tetragonal ordered BaZn2In0.5Al1.5 (P-4m2, #115) by r²SCAN → plasma frequency ωp 5.24 eV, Fermi velocity vF (rms) 7.57 ×10⁵ m/s, ρλ 14.1 ×10⁻¹⁶ Ω m², smallest principal plasma frequency 4.68 eV, maximum Drude plasma frequency 5.50 eV, product of resistivity and electron mean free path along the most favourable axis 12.6 ×10⁻¹⁶ Ω m²
hexagonal Sr2NI (P63/mmc, #194) by r2SCAN+rVV10 → average QTAIM atomic volume of Sr 19.5 Å3, average QTAIM atomic volume of N 23.8 Å3, average QTAIM atomic volume of I 43.5 Å3
Mg0.767Sc0.233Se (Fm-3m, #225), configurationally random alloy by r²SCAN → ⟨dNN(Sc–Se)⟩ 2.77 Å, ⟨dNN(Mg–Se)⟩ 2.73 Å
orthorhombic LaYSc2 (Amm2, #38) by r²SCAN → Sc 3d electron count per atom (filled states) 1.7, band center ε_3d − EF of occupied Sc states -0.74 eV
MgZn2Bi2 (P-3m1) by HSE → density of states within about 0.2 eV of the Fermi energy 0.158 states/eV per atom
BaCaMnO4 (I4mm), +1.5% uniaxial strain along [001] by GGA-PBEsol (remark: doubtful) → directional harmonic mean hole mass ⟨1/mh*⟩⁻¹ 1.701 m_0
brownmillerite Sr2In2O5 (Ima2, #46) by r²SCAN → root-mean-square displacement of Sr along one axis at 298 K 0.089 Å, root-mean-square displacement of In along one axis at 298 K 0.075 Å, root-mean-square displacement of O along one axis at 298 K 0.100 Å
trigonal HgSiS (P3m1, #156) by r2SCAN+rVV10 → shear modulus (VRH average) 9.81 GPa, Hill-averaged Young's modulus 26.21 GPa, elastic modulus C11 81.21 GPa, elastic modulus C12 18.15 GPa, elastic modulus C13 9.34 GPa
orthorhombic Ba4In6O13 (Iba2, #45) by r²SCAN → C44 51.3 GPa, C55 46.2 GPa, C66 54.0 GPa
tetragonal Zn3CoFe8O16 (P-4m2, #115), calculated at 600 K by r2SCAN+U → lattice heat conductivity 8.9 W/m·K, phonon thermal conductivity of the isotopically pure crystal 8.9 W/m·K, lattice thermal conductivity including grain-boundary scattering (100 nm grains) 5.1 W/m·K, phonon thermal diffusivity Dph 2.5 mm²/s, heat capacity at constant volume (Cv) 3.59 MJ/(m³ K), heat-capacity-weighted anharmonic phonon linewidth as a percentage of frequency 4.3
rhombohedral DyZnPO (R-3m, #166), calculated at 600 K by r²SCAN → phonon frequency below which 50% of the heat is carried 52 cm-1, phonon frequency below which 90% of the heat is carried 123 cm-1
tetragonal Na3Bi4O4Cl7 (I4/mmm, #139), wavelength: 248, thickness: 2000, diameter: 80, bias: 5, gap: HSE06, bands: semilocal by AMSET (on r2SCAN's bands) → electron drift mobility in the photodiode 12.9 cm²/(V s), hole mobility in the photodiode 0.9 cm²/(V s)
orthorhombic ordered ZrPTe0.5Se0.5 (Imm2, #44) by r²SCAN → maximum zone-centre vibrational frequency of the computational cell 339.1 cm-1
GaIn4As4N (Imm2) by GGA-PBEsol (remark: doubtful: the cell and its end members may not have kept one structure) → excess enthalpy over a mechanical mixture of Imm2 GaIn4N5 and Imm2 GaIn4As5 130.4 meV atom⁻¹
tetragonal HfSi5N8 (I-4, #82), +3% (001) biaxial strain by GGA-PBEsol → V/N 10.7 Å³ per atom
bixbyite In2O3 (Ia-3, #206), C incorporated on the O sublattice by PBE0 (remark: the host may rearrange around C_O(+4)) → metastable (4+/5+) charge transition level above the VBM 1.60 eV
tetragonal MnGaGe (P4/nmm, #129), -3.6% (100) biaxial strain by PBEsol+DMFT → largest lasting magnetic moment of any d shell in the paramagnetic regime 2.066 μB, instantaneous d-shell moment (maximum over sites) 2.673 μB
orthorhombic Ag2SiO3 (P212121, #19) by r2SCAN shifted to the HSE06 gap → na(589 nm) 2.09, refractive index along the b axis at 589 nm 2.13, nc(589 nm) 2.08
cubic GaSb(110) on top of cubic FeSi(110) by r2SCAN+rVV10 with HSE06 band edges → band offset VBM(film) − VBM(substrate) 0.323 eV, band offset CBM(film) − CBM(substrate) -0.519 eV
tetragonal Mg5In4Sn (P4/mmm, #123) by r²SCAN → E_f -0.13 eV atom⁻¹
monoclinic ZnInGeAs3 (Cm, #8), In on the Zn site by HSE (remark: further charges may be stable) → (0/+) charge transition level above the VBM 0.30 eV, (0/+) charge transition level below the CBM 0.00 eV
CsRb2AsCl6 (P21/c) by r2SCAN+rVV10 → EFG Vzz (Cs) 5.63 ×10²¹ V/m², Cs quadrupolar asymmetry parameter ηQ 0.90, size of the Cs NMR quadrupolar coupling CQ 0.467 MHz, highest zero-field quadrupole resonance frequency of the Cs nuclei 0.091 MHz, EFG Vzz (Rb) 3.19 ×10²¹ V/m², Rb quadrupolar asymmetry parameter ηQ 0.49
trigonal GaGeAsS (P3m1, #156) by r2SCAN+rVV10 → average Ga Bader charge 0.99 e, average Ge Bader charge 0.23 e, average As Bader charge -0.32 e, average S Bader charge -0.89 e
hexagonal Sc2Se (P63mc, #186), using the Sc2S cell parameters by HSE → lowest ω_opt(Γ) (< 0 if imaginary) 66.07 cm-1